Q: What does r²SCAN give for cubic Rh3Zn (space group Pm-3n, cubic)?
A: The total spin moment per formula unit is 2.09 μB.

Task: estimate the r²SCAN result for monoclinic Ag3VO4 (space group C2/c, monoclinic).
Answer: magnetic moment 0.00 μB per formula unit

Q: What does r²SCAN give for Rh3CdB (space group Pm-3m)?
A: The net magnetic moment is 0.00 μB per formula unit.

Task: estimate the optPBE-vdW result for Ni8Au3 (space group C2/m) (remark: another spin order may be lower).
Answer: total magnetic moment 4.02 μB/formula unit

Q: What does r²SCANh give for tetragonal Fe2GeS4 (space group I-42m, tetragonal)?
A: The total spin moment is 0.00 μB/formula unit.

Q: What does r²SCAN+rVV10 give for tetragonal KYAgTe4 (space group P4/nmm, tetragonal)?
A: The total magnetic moment is 0.00 μB per formula unit.

Task: estimate the GGA-PBE result for orthorhombic La2(CO3)3 (space group Amm2, orthorhombic).
Answer: total magnetic moment 0.00 μB per formula unit

Task: estimate the PBE+D3 result for CaC2-type CeC2.
Answer: total magnetic moment per formula unit 0.00 μB

Task: estimate the GGA-PBE result for FeIr2Ni4Ge (space group P4/mmm) (remark: another spin order may be lower).
Answer: net moment 5.57 μB/formula unit

Q: What does r²SCAN+U give for triclinic RbKNp2Cl8 (space group P-1, triclinic)?
A: The total magnetic moment per formula unit is 8.00 μB.

Q: What does r²SCAN+rVV10 give for rhombohedral HgInSb2 (space group R-3m, rhombohedral)?
A: The total magnetic moment is 0.00 μB per formula unit.

Q: What does r²SCAN give for tetragonal K2TiP2 (space group I-42d, tetragonal)?
A: The magnetic moment per formula unit is 0.00 μB.